First-principles data

Calculations on wurtz-stannite AgCd$_2$GaS$_4$ with r²SCAN+D3 yield a cell volume of 369.4 Å³ and a number of atoms in the cell of 16.
Calculations on D022 VPd$_3$ (I4/mmm, #139) with DFT (PBEsol) yield a unit cell volume (Z = 2) of 112.5 Å³ and a volume per atom of 14.06 Å³.
With RPBE, we obtain for cesium carbonate (P2$_1$/c, #14) a volume of the conventional unit cell of 599.5 Å³ and a number of atoms in the cell of 24.
Calculations on MnHfBr$_6$ (R3, #146) with r²SCAN+rVV10 yield a cell volume V (hexagonal axes) of 709.9 Å³ and a number of formula units Z of 3.
Calculations on CsPbBiCl$_6$ (P312, #149) with DFT (PBEsol) yield a unit cell volume (9 atoms) of 344.1 Å³.
Calculations on CaZrO3 (R-3) with DFT (PBEsol) yield a unit cell volume (hexagonal axes) of 403.4 Å³, a number of atoms in the cell of 30 and a volume per atom of 13.45 Å³.
Calculations on Sr$_4$Zr$_3$SnO$_{12}$ (P4/m, #83) with DFT (PBE) yield a unit-cell volume of 281.0 Å³, a number of atoms in the cell of 20 and a volume per atom of 14.05 Å³.
With DFT (r2SCAN), we obtain for NaLiSe$_2$ (P6$_3$/mmc, #194) a volume of the unit cell of 178.4 Å³ and a number of atoms in the cell of 8.
Calculations on CsFe(SO$_4$)$_2$ (P-3, #147) with r²SCANh yield a cell volume V of 183.7 Å³ and a number of formula units Z of 1.
With MACE-MPA-0 (machine-learned potential), we obtain for Ba$_3$O$_2$Se (I4/mmm, #139) a unit cell volume of 337.4 Å³, a number of formula units Z of 2 and a volume per atom of 28.12 Å³.
Calculations on NaCdC$_{12}$ (P6/mmm, #191) with GFN1-xTB (tight binding) yield a unit-cell volume (14 atoms) of 175.0 Å³.
With DFT (PBEsol), we obtain for Rh$_3$Sn$_2$B (P6/mmm, #191) a unit cell volume of 190.9 Å³, a number of formula units Z of 2 and a volume per atom of 15.91 Å³.